| Formula | Symmetry | Case | Theory | Result |
|---|---|---|---|---|
| tetragonal dichromium boride | - | - | r2SCAN | N(E) within ~0.2 eV of EF 0.746 states/eV per atom |
| BaSrZn2Sn2 | No. 164 | - | rMS-RPBEl | N(E) within ~0.2 eV of EF 0.260 states/eV per atom |
| Ti3Co2Cu2 | No. 139 | at 9 GPa | AM05 | N(E) within ~0.2 eV of EF 0.878 states/eV per atom; maximum spin magnetic moment on a single atom 0.001 Bohr magnetons |
| AlB2-type magnesium diboride | - | +3% uniaxial strain along [11-20], other dimensions held | r2SCAN | N(E) within ~0.2 eV of EF 0.224 states/eV per atom; average vF 8.617 10⁵ m/s; elastic strain energy 11.70 meV atom⁻¹; uniaxial stress σ (positive in tension) 12.54 GPa |